formula  symmetry  theory  total DOS at the Fermi energy calculated with SOC [per eV per atom]
NaLiSn2S4  Fmm2  r²SCAN  0.14
L12 Pt₃Tm  -  r²SCAN  0.74
Ti₃SbS₈  R3̄m, rhombohedral  r2SCAN+rVV10  0.26
PdTe₂  Cmc2₁, orthorhombic  r2SCAN+rVV10  0.49